{"formula": "ScPdAs", "sg": "F-43m, No. 216", "xc": "DFT (r2SCAN)", "unit cell dimension a [Å]": 6.104, "calculated density [g/cc]": 6.609, "mean nearest-neighbor separation [Å]": 2.643}
{"formula": "Pd12Au6Sn", "sg": "R-3", "xc": "DFT (r2SCAN)", "partial DOS of Pd 4d states at EF per eV and Pd atom": 0.71, "partial DOS of Au 5d states at EF per eV and Au atom": 0.13, "partial DOS of Sn 5s states at EF per eV and Sn atom": 0.067, "partial DOS of Sn 5p states at EF per eV and Sn atom": 0.22}